First-principles data

| Crystal | Space group | Method | Result |
|---|---|---|---|
| gadolinium magnesium selenide Gd₂MgSe₄ | I4̄2d | r2SCAN | unit cell volume (Z = 4) 793.8 Å³ |
| CSe2 | Pbcn | r²SCAN+D3(BJ) | unit cell volume (Z = 4) 355.8 Å³; volume per atom 29.65 Å³ |
| V-Mo-Mn compound V₆Mo₂Mn | C2/m | r2SCAN | unit cell volume (Z = 2) 240.6 Å³ |
| SiC | Cm | PET-MAD-S 1.6 (machine-learned potential) | unit cell volume 179.5 Å³; number of atoms in the cell 16 |
| strontium scandium titanium oxide Sr₃Sc₂TiO₉ | P3̄m1 | SevenNet-0 (machine-learned potential) | unit cell volume (Z = 1) 201.8 Å³ |
| ordered K₀.₅Na₀.₅AlTeS | C2/c | r²SCAN+rVV10 | unit cell volume (64 atoms) 1864 Å³; volume per atom 29.12 Å³ |
| tungsten tantalum carbide WTaC₂ | Imm2 | PBE | unit cell volume 88.31 Å³; number of atoms in the cell 8; volume per atom 11.04 Å³ |
| AsBiSiZn | R3m | PBEsol | unit cell volume (hexagonal axes) 307.4 Å³; number of atoms in the cell 12 |
| ordered Ta₀.₅Nb₀.₅WS₄ | Pm | r2SCAN | unit cell volume (12 atoms) 223.3 Å³ |
| H₄NO₃P-II | - | r²SCAN+rVV10 | unit cell volume 320.8 Å³; number of formula units Z 4 |
| CIn₂S | R3m | PET-OMat-S (machine-learned potential) | unit cell volume (hexagonal axes, Z = 3) 257.5 Å³; volume per atom 21.46 Å³ |
| jadeite (AlNaO₆Si₂) | C2/c | SevenNet-0 (machine-learned potential) | unit cell volume 416.9 Å³; number of formula units Z 4; volume per atom 10.42 Å³ |
| LiMnSb | P4/nmm | r²SCAN+rVV10 | unit cell volume 133.1 Å³; number of formula units Z 2 |
| Ru-Pd-Zn compound RuPdZn₂ | Fm3̄m | HSE06 | unit cell volume (Z = 4) 219.1 Å³ |
| ordered Mg₀.₂Hg₀.₄Zn₀.₄Te | C222₁ | SOGGA | unit cell volume 1248 Å³; number of atoms in the cell 40 |
| InB4Sb5 | Imm2 | r2SCAN | unit cell volume (20 atoms) 416.0 Å³ |